DFT results

1. LaO8Si2Ta (I-4): PBE conventional cell volume (24 atoms) 261.3 Å³
2. rutile tantalum dioxide: PBE conventional cell volume (6 atoms) 72.06 Å³
3. Pb3SSe3Sn (I4mm): r2SCAN conventional cell volume 456.1 Å³, number of atoms in the cell 16
4. Ca2Pt4SnGe3 (P-4m2): r2SCAN conventional cell volume 195.5 Å³, number of formula units Z 1, volume per atom 19.55 Å³
5. Ge2NiTi (Pmn21): r2SCAN conventional cell volume (8 atoms) 117.9 Å³, volume per atom 14.74 Å³
6. CrMn2S6Tl2 (C2/m): r2SCAN conventional cell volume 479.2 Å³, number of formula units Z 2
7. RbKAg2Te2 (P-3m1): B1WC conventional cell volume 192.8 Å³, number of formula units Z 1
8. GdNiSi (P4/nmm): PET-OMat-S (machine-learned potential) conventional cell volume 108.6 Å³, number of formula units Z 2
9. TiPtAg (P4/nmm): PBEsol conventional cell volume (6 atoms) 95.34 Å³
10. BaSr2CaO4 (P4/mmm): r2SCAN+D3(BJ)-ATM conventional cell volume 139.6 Å³, number of formula units Z 1
11. CaHRhZn (P-6m2): PBEsol conventional cell volume 60.00 Å³, number of atoms in the cell 4, volume per atom 15.00 Å³
12. BiPPd2Sr (I4mm): PBEsol conventional cell volume (10 atoms) 212.6 Å³
13. Ba5BiGa2In3 (P-6m2): r2SCAN conventional cell volume (Z = 1) 378.8 Å³, volume per atom 34.44 Å³
14. Al8Co4Ti3 (Fm-3m): r2SCAN conventional cell volume 1610 Å³, number of atoms in the cell 120
15. K (Im-3m): PBEsol conventional cell volume 141.7 Å³, number of atoms in the cell 2
16. Ni2CuSn (Fm-3m): r2SCAN conventional cell volume 207.0 Å³, number of formula units Z 4, volume per atom 12.94 Å³